Computed values

According to r2SCAN+rVV10, zincblende beryllium monosulfide (space group F-43m) has a unit cell volume of 114.6 Å³ and a number of formula units Z of 4.

At the SOGGA level, SrMg5P4 (space group P-3m1) shows a cell volume V of 207.9 Å³ and a number of atoms in the cell of 10.

At the DFT (PBEsol) level, PdAuSn8 (space group C222) shows a cell volume (20 atoms) of 483.5 Å³.

According to PET-OMat-S+D3(BJ) (machine-learned potential), C17H22O5S (space group P1) has a volume of the unit cell of 409.3 Å³ and a number of atoms in the cell of 45.

At the PET-OMat-S (machine-learned potential) level, lanthanum(III) sulfide (La2S3) (space group Fddd) shows a cell volume V (80 atoms) of 2551 Å³.

At the r2SCAN meta-GGA level, TlPbBiF6 (space group P-6) shows a volume of the conventional unit cell of 141.5 Å³ and a number of formula units Z of 1.

At the DFT (PBE) level, CsCu4Se3 (space group P4/mmm) shows a unit cell volume (8 atoms) of 177.0 Å³.

At the r2SCAN meta-GGA level, Fe5Pt6Zn (space group C2/m) shows a unit-cell volume of 335.8 Å³ and a number of formula units Z of 2.

According to PET-OMat-S+D3(BJ) (machine-learned potential), CaGa2SSe3 (space group P1) has a volume of the conventional unit cell of 173.3 Å³ and a number of atoms in the cell of 7.

At the r2SCAN+rVV10 level, Li3CePa2Te6 (space group C2/m) shows a conventional cell volume of 705.8 Å³ and a number of atoms in the cell of 24.

At the SCAN level, CaRuGa2 (space group P4/mmm) shows a cell volume (4 atoms) of 69.89 Å³.

According to CHGNet 0.3.0 (machine-learned potential), Mn2SeSO8 (space group Amm2) has a unit-cell volume of 318.8 Å³ and a number of atoms in the cell of 24.

According to r2SCANh, SrAlPbH (space group P4/nmm) has a unit-cell volume (Z = 2) of 179.9 Å³.

At the vdW-DF2 level, YGa (space group Cmcm) shows a volume of the conventional unit cell of 204.1 Å³, a number of atoms in the cell of 8 and a volume per atom of 25.51 Å³.

According to r2SCAN+U, SrGd2Fe2O7 (space group Cmc21) has a unit cell volume of 600.0 Å³ and a number of formula units Z of 4.

At the MACE-MPA-0 (machine-learned potential) level, Co7Ag (space group P-6m2) shows a unit cell volume (Z = 1) of 94.55 Å³.

According to r2SCAN+rVV10, Cs2PdTeSe (space group Imm2) has a volume of the conventional unit cell of 347.8 Å³, a number of atoms in the cell of 10 and a volume per atom of 34.78 Å³.

At the r2SCAN+rVV10 level, K3AgAu3 (space group Cmcm) shows a volume of the conventional unit cell (Z = 4) of 794.4 Å³ and a volume per atom of 28.37 Å³.

At the r2SCAN meta-GGA level, RbMo2SbO8 (space group P2/c) shows a unit cell volume (24 atoms) of 399.1 Å³.

According to r2SCAN meta-GGA, MgZn4O5 (space group I-4m2) has a unit cell volume of 237.0 Å³ and a number of formula units Z of 2.

At the DFT (PBEsol) level, Ga2Si2Se7 (space group C2/m) shows a volume of the unit cell (Z = 2) of 548.0 Å³.

At the r2SCAN meta-GGA level, InAl3 (space group C2/m) shows a cell volume V (8 atoms) of 148.0 Å³.

According to r2SCAN meta-GGA, trimagnesium diarsenide (Mg3As2) (space group Pn-3m) has a cell volume of 234.1 Å³ and a number of atoms in the cell of 10.

According to r2SCAN+rVV10, PbBi2Po4 (space group R-3m) has a unit-cell volume (hexagonal axes, 21 atoms) of 768.7 Å³ and a volume per atom of 36.60 Å³.